Computed values

Calculations on trirutile-type NiO6Ta2 with r2SCAN+U, corrected for spin-orbit coupling yield a formation enthalpy of -2.79 eV per atom. Calculations on Pd3RhSi2 [Pmc21, No. 26] with r2SCAN meta-GGA yield a modulus of rigidity of 55 GPa and an E-modulus of 149 GPa. Calculations on B3F3Li2O4 [P212121, No. 19] with r2SCAN meta-GGA yield a density of states effective mass for electrons of 0.73 m₀, an effective density of states in the conduction band at 300 K of 1.6e+19 per cm³, an energy offset of the second conduction band from the first of 0.45 eV, a hole mass of 29 m₀, a hole density-of-states effective mass of 22 m₀ and a valence band effective density of states Nv at 300 K of 2.6e+21 per cm³. With r2SCAN+rVV10, we obtain for Sr5Sb3F [I4/mcm] (at 600 K) a 100 × F_cubic/F_harmonic at classical thermal displacements of 26, a percent 4-phonon contribution to τ⁻¹ of heat-carrying phonons of 23 and a 100 × κC/(κP + κC) of 39. Calculations on Al3Sc(111) on AlF3(01−12) (rhombohedral trifluoride structure) with r2SCAN+rVV10 with HSE06 band edges yield a φBn of 2.33 eV. Calculations on Au2O3 (010) (Fdd2)/InGaSb2 (100) (P-4m2) [zincblende (110)] with r2SCAN+rVV10 yield a W_sep of 2.22 J/m², a shortest interfacial contact distance of 1.87 Å and a dipole-induced potential shift at the interface of 1.74 eV. With r2SCAN meta-GGA, we obtain for chalcopyrite As2GeZn a C11 of 110 GPa, a C12 of 49.4 GPa, a C13 of 50.2 GPa, a C33 of 110 GPa, a C44 of 57.1 GPa and a C66 of 55.9 GPa. With r2SCAN+U, we obtain for Bi2CoO5 [C2/c, No. 15] a computed smallest direct gap of 0.24 eV and a computed fundamental gap including spin–orbit effects of 0.23 eV. Calculations on Sn2Mg2SeTe3 [R-3m] with r2SCAN meta-GGA yield a formation enthalpy of -0.67 eV per atom. Calculations on CaSc2HfO6 [R3] with r2SCAN meta-GGA yield an ab-plane effective electron mass of 3.3 m₀ and a conduction-band effective mass along c of 7.1 m₀. Calculations on CrF6Li2Na [R3, No. 146] with r2SCAN+U yield an ab-plane effective electron mass of 22 m₀ and a conduction-band effective mass along c of 19 m₀. With r2SCAN shifted to the HSE06 gap, we obtain for Cs2H6NaSc [Fm-3m, No. 225] a static refractive index n(0) of 1.76, an ε_inf of 3.11, a RI at 589 nm of 1.81, an Abbe number (νd) of 20, a threshold energy for direct absorption of 1 per micrometer of 4.22 eV and a computed absorption onset relative to the band gap of 0.01 eV. With r2SCAN + spin-orbit coupling, we obtain for FeIr5W4 [P4/mmm, No. 123] an orbital moment μL of Fe with magnetisation parallel to [110] of 0.093 μ_B. With r2SCAN+rVV10, we obtain for Br3SbZn3 [Pm, No. 6] an atomic volume of 29.7 Å³/atom. Calculations on N8Ti7V [Fm-3m, No. 225] with r2SCAN meta-GGA yield a phonon free energy Fph(50 K) of 73 meV atom⁻¹, a phonon free energy Fph(100 K) of 73 meV atom⁻¹, a phonon free energy Fph(200 K) of 67 meV atom⁻¹, a phonon free energy Fph(298 K) of 55 meV atom⁻¹, a phonon free energy Fph(600 K) of -18 meV atom⁻¹ and a phonon free energy Fph(1000 K) of -169 meV atom⁻¹. With B3LYP+SOC, we obtain for AsCd2Sb3Sn2 [C2, No. 5] (ε_[100] = +3%, uniaxial) (remark: doubtful: the k-mesh, or the interpolation on it, may be too coarse) a computed E_gap of 0.42 eV. With r2SCAN meta-GGA, we obtain for LaO2ScTe [Cmcm, No. 63] (remark: elastically unstable) a C11 of 153 GPa, a C12 of 37.7 GPa, a C13 of 62.1 GPa, a C22 of 110 GPa, a C23 of 40.7 GPa and a C33 of 160 GPa. Calculations on F8Sn2V [C2/m, No. 12] with r2SCAN+U+rVV10 yield a density of 4.42 g cm⁻³. With r2SCAN meta-GGA, we obtain for Ag3AuCa4 [Pmm2, No. 25] a Drude plasma energy ħΩ_p of 4.60 eV, an rms Fermi velocity ⟨v_F²⟩^(1/2) of 5.72 ×10⁵ m/s, an electrical resistivity times electron MFP of 15.1 ×10⁻¹⁶ Ω m², a lowest plasma frequency ωp of 4.09 eV, a maximum plasma energy ħω_p of 5.46 eV and a figure of merit ρλ along the optimal transport axis of 11.2 ×10⁻¹⁶ Ω m². With r2SCAN meta-GGA, we obtain for Al2Cu3Zr3 [P-62m, No. 189] an ε2 at 0.5 eV excluding the intraband (Drude) term of 56, an ε2 at 0.75 eV excluding the intraband (Drude) term of 45, an ε2 at 1 eV excluding the intraband (Drude) term of 35, an ε2 at 1.25 eV excluding the intraband (Drude) term of 25, an ε2 at 1.5 eV excluding the intraband (Drude) term of 21 and an ε2 at 2 eV excluding the intraband (Drude) term of 21. With r2SCAN meta-GGA, we obtain for Al2Zn4Zr3 [C2/m, No. 12] a worst-axis resistivity scaling figure of merit ρ0 × λ of 26.3 ×10⁻¹⁶ Ω m². With r2SCAN meta-GGA, we obtain for Ba2Zn4Sn3Ge [P-4m2] a mean Bader effective charge QB of Ba of 1.25 e, a mean Bader effective charge QB of Zn of -0.05 e, a mean Bader effective charge QB of Sn of -0.57 e and a mean Bader effective charge QB of Ge of -0.58 e. Calculations on orthorhombic LaO3Rh with rev-vdW-DF2 yield a computed E_gap of 0.58 eV. In experiments on it, the band gap is 1.35 eV. With r2SCAN shifted to the HSE06 gap, we obtain for Engel's salt (KMgH9C2O10) a RI at 589 nm (vibration direction 56° from b) of 1.44, a refractive index n at 34° from [100] (λ = 589 nm) of 1.55 and a RI at 589 nm (vibration direction 41° from b) of 1.58. With r2SCAN meta-GGA, we obtain for Ta3TiW4 [Immm, No. 71] a Fermi-level density of states of 0.92 per eV per atom. Calculations on B3 BeTe (applied [110]–[001] shear of +3.38%) with DFT-LDA yield a computed E_gap of 1.77 eV. As measured, unstrained BeTe (F-43m) has a band gap of 2.8 eV. Calculations on amorphous aluminum yttrium silicon oxynitride (Al0.6Y0.26Si0.14O0.92N0.433) with r2SCAN+rVV10 (remark: a learned potential made the glass) yield an ion-clamped dielectric constant of 3.58 and a zero-frequency dielectric constant of 11.9. Calculations on Au5Al [P4/mmm] (-0.8% biaxial strain in the (001) plane) with r2SCAN meta-GGA yield a DOS near EF (about ±0.2 eV) of 0.268 states/eV per atom and an average of the two in-plane principal stresses (tension taken as positive) of -0.991 GPa. With r2SCAN+D3, we obtain for a-Te0.64As0.29Ge0.07 (remark: a learned potential made the glass) an energy of formation of 0.095 eV per atom. Calculations on an Al0.6Zr0.4O1.7/GaN gate stack with r2SCAN with hybrid band edges (remark: a learned potential made the glass; this method failed a lab check: barrier for electrons) yield a conduction band offset Ec(Al0.6Zr0.4O1.7) − Ec(GaN) of 2.25 eV. Calculations on HfN4Ta2 [Cmcm, No. 63] with r2SCAN meta-GGA yield a zz component of the Hf electric-field-gradient tensor in its principal axis system of -41.5 ×10²¹ V/m², a Hf quadrupolar asymmetry parameter ηQ of 0.95, a size of the Hf NMR quadrupolar coupling CQ of 3379 MHz, a highest Hf NQR frequency of 654 MHz, a zz component of the Ta electric-field-gradient tensor in its principal axis system of -2.98 ×10²¹ V/m² and a Ta quadrupolar asymmetry parameter ηQ of 0.04. Calculations on C11H17NO9Zn [P1, No. 1] with r2SCAN+rVV10 yield a hole effective mass along a direction 3° from [1−10] of 4.3 m₀, a hole effective mass along a direction 5° from [110] of 14 m₀ and a hole effective mass at 6° from the normal to the ab plane of 20 m₀.